First-principles data

AuNpRbTe3 (Cmcm) | r²SCAN+rVV10 | E above hull 0.0 meV per atom | cohesive energy (E_coh) 3.84 eV atom⁻¹ | ρ 7.52 g/cm3 | energy of formation including the spin-orbit interaction -0.975 eV atom⁻¹